DFT results

Calculations on As2Ni2Sr [I4/mmm, No. 139] with r2SCAN+rVV10 yield a magnetic moment of 0.00 μB per formula unit. Calculations on tetragonal LiMn2O4 with DFT (r2SCAN) yield a net magnetic moment of 0.00 μB per formula unit. With r2SCAN+U, we obtain for MnMoO6W [Pc, No. 7] a net moment per formula unit of 3.00 μB. With DFT (r2SCAN), we obtain for NbSnTi2 [Cmcm, No. 63] a total spin moment of 0.00 μB/formula unit.